First-principles data

Nd3MnGa10 (space group Pmmm) was studied in DFT (PBE), where its cell volume (Z = 1) equals 286.6 Å³.

Within DFT (PBEsol), Y6SbTe3S2 (space group No. 12) is found to have a cell volume of 612.4 Å³ and a number of formula units Z of 2.

Within MACE-MPA-0 (machine-learned potential), ordered W0.5Mo0.5O3 (space group No. 160) is found to have a cell volume (hexagonal axes) of 351.6 Å³, a number of atoms in the cell of 24 and a volume per atom of 14.65 Å³.

IrWZrHf (space group No. 216) was studied in hybrid DFT (HSE06), where its cell volume (16 atoms) equals 283.0 Å³.

Ga (space group Cmce) was studied in MACE-MPA-0 (machine-learned potential), where its cell volume (8 atoms) equals 162.0 Å³.

Within PET-MAD-S 1.6 (machine-learned potential), MgPbSeTe (space group No. 160) is found to have a cell volume (hexagonal axes) of 333.1 Å³, a number of atoms in the cell of 12 and a volume per atom of 27.76 Å³.

Rb2Sr2W3O12 (space group C2) was studied in DFT (r2SCAN), where its cell volume equals 715.9 Å³, its number of formula units Z equals 2 and its volume per atom equals 18.84 Å³.

ZrCdCs2O4 (space group No. 82) was studied in DFT (LDA), where its cell volume equals 328.8 Å³ and its number of formula units Z equals 2.